DFT results

Au2Hg2Sc2TeS5 [P1]
functional: hybrid DFT (HSE06)
unit cell volume: 319.2 Å³
number of formula units Z: 1

MnAmI6 [C2/m, No. 12]
functional: r²SCAN+U+rVV10
unit-cell volume (16 atoms): 638.9 Å³

TaNb2SbO10 [P4mm]
functional: SevenNet-l3i5 (machine-learned potential)
unit cell volume: 270.1 Å³
number of atoms in the cell: 14

Cd4Hg4Se2TeS5 [Cm]
functional: Stillinger-Weber (force field)
cell volume: 853.9 Å³
number of formula units Z: 2

W3NiB3 [Cmcm, No. 63]
functional: DFT (r2SCAN)
conventional cell volume (28 atoms): 287.6 Å³

RbLiZnSe2 [I-4m2]
functional: DFT (PBEsol)
unit cell volume: 236.4 Å³
number of formula units Z: 2

Y2ScAlN4 [C2/m]
functional: DFT (r2SCAN)
cell volume V: 196.6 Å³
number of atoms in the cell: 16

N [R-3c, No. 167]
functional: PET-MAD-S 1.6+D3(BJ) (machine-learned potential)
unit cell volume (hexagonal axes, 48 atoms): 1017 Å³

B5AlN6 [R3, No. 146]
functional: DFT (PBEsol)
volume of the unit cell (hexagonal axes, Z = 3): 236.9 Å³

MgCdZn2O4 [Pm, No. 6]
functional: MACE-MPA-0 (machine-learned potential)
volume of the conventional unit cell (8 atoms): 107.1 Å³

RbCa2TaO5 [Immm, No. 71]
functional: MACE-MPA-0 (machine-learned potential)
cell volume: 271.0 Å³
number of formula units Z: 2

Cs3RbN6Cl2 [P4, No. 75]
functional: PET-OMat-S (machine-learned potential)
cell volume: 321.1 Å³
number of atoms in the cell: 12

Nb3AsTe3 [P63/m, No. 176]
functional: DFT (r2SCAN)
unit-cell volume: 341.6 Å³
number of formula units Z: 2

TlCrSe2 [P-3m1, No. 164]
functional: r²SCAN+rVV10
cell volume V: 93.12 Å³
number of formula units Z: 1

Ti4CN3 [Pmmm, No. 47]
functional: DFT (PBEsol)
unit-cell volume (16 atoms): 150.9 Å³

Pd5TlSi [P4/mmm, No. 123]
functional: DFT (r2SCAN)
conventional cell volume (7 atoms): 112.0 Å³

CoRuIr2O8 [Cmmm, No. 65]
functional: r²SCAN+U
unit cell volume: 251.8 Å³
number of atoms in the cell: 24

Ba2TiZrO6 [P4/mmm]
functional: PBEsol+U
cell volume: 136.3 Å³
number of formula units Z: 1
volume per atom: 13.63 Å³

LaYO3 [P3m1, No. 156]
functional: DFT (PBEsol)
unit-cell volume (Z = 1): 73.13 Å³

Ba2BiInS5 [Cmc21, No. 36]
functional: RPBE
unit cell volume (Z = 4): 1062 Å³

KLaHf2O6 [P4/mmm, No. 123]
functional: PBEsol+D3(BJ)-ATM
unit-cell volume: 134.9 Å³
number of formula units Z: 1
volume per atom: 13.49 Å³

ZnTiW(PO4)3 [R3c, No. 161]
functional: r²SCAN+U
volume of the unit cell (hexagonal axes): 1354 Å³
number of atoms in the cell: 108
volume per atom: 12.54 Å³

Tl2O3 [Ia-3, No. 206]
functional: HSEsol
unit-cell volume: 1140 Å³
number of formula units Z: 16

Ca2VF8 [C2/m, No. 12]
functional: r²SCAN+U
cell volume: 288.0 Å³
number of formula units Z: 2